Compound  Space group  Method  Result
YMg3N3  P6_3/mmc  DFT-r2SCAN  volume of the unit cell (Z = 2) 183.8 Å³
MgAu2SiSe4  I-42m  DFT-HSE06  volume of the unit cell 395.5 Å³; number of formula units Z 2; volume per atom 24.72 Å³
Nb2W2C3  C2/m  DFT-PBEsol  volume of the unit cell 163.5 Å³; number of formula units Z 2
Nb4Pt  C2/m  DFT-r2SCAN  volume of the unit cell (Z = 2) 172.4 Å³